At the diffusion Monte Carlo on cohesion (with LDA's fixed nodes) level, Ca2Al2O5 (Ima2) shows a cohesive energy by diffusion Monte Carlo of 6.05 eV per atom.
At the diffusion Monte Carlo on cohesion (with LDA's fixed nodes) level, orthorhombic B12C2Mg shows a cohesive energy by diffusion Monte Carlo of 6.13 eV per atom.